Mg(BF₄)F [C2/c], CB electrons
functional: r2SCAN with spin–orbit coupling
Seebeck coefficient at 900 K and a carrier concentration of 1e+18 cm⁻³: -573 μV/K
Seebeck coefficient at 900 K and a carrier concentration of 1e+19 cm⁻³: -376 μV/K
Seebeck coefficient at 900 K and a carrier concentration of 1e+20 cm⁻³: -188 μV/K